DFT results

When Mg2C [Fm-3m] is calculated with PET-OMat-S (machine-learned potential), the cell volume V is 163.0 Å³, the number of atoms in the cell is 12 and the volume per atom is 13.59 Å³. We ran r²SCAN on tetragonal TiPt8 intermetallic [I4/mmm, #139] and found that its unit-cell volume is 272.8 Å³, its number of formula units Z is 2 and its volume per atom is 15.15 Å³. We ran PBEsol on rhombohedral scandium lead tin oxide (Sc2PbSnO6) [R-3, #148] and found that its unit cell volume (hexagonal axes) is 420.8 Å³ and its number of atoms in the cell is 30. When hexagonal LaAg3Zn2 intermetallic [P6/mmm, #191] is calculated with r²SCAN, the unit cell volume is 119.8 Å³ and the number of atoms in the cell is 6. When orthorhombic aluminum niobium iodide (AlNbI8) [Cmcm, #63] is calculated with r2SCAN+rVV10, the unit cell volume is 1606 Å³ and the number of atoms in the cell is 40. We ran PET-MAD-S 1.6+D3(BJ) (machine-learned potential) on orthorhombic ZnSnPAs [I212121, #24] and found that its unit cell volume (Z = 4) is 376.7 Å³. When CaNi2Si2 [I4/mmm] is calculated with MACE-MPA-0 (machine-learned potential), the unit cell volume (Z = 2) is 155.0 Å³ and the volume per atom is 15.50 Å³. When ZrSSe [P3m1] is calculated with LDA, the cell volume (3 atoms) is 66.64 Å³. When eulytine-type Bi4Ge3O12 is calculated with HSE06+D3, the unit-cell volume is 1138 Å³, the number of formula units Z is 4 and the volume per atom is 14.98 Å³. When monoclinic Ni2Co4PdPt intermetallic [Pm, #6] is calculated with EAM (force field), the conventional cell volume (Z = 1) is 96.80 Å³. We ran rSCAN on Ta2CdC [P63/mmc] and found that its conventional cell volume is 123.9 Å³, its number of formula units Z is 2 and its volume per atom is 15.48 Å³. When tetragonal NbRuMo2 intermetallic [P4/mmm, #123] is calculated with HSE06, the volume of the unit cell is 61.63 Å³ and the number of formula units Z is 1.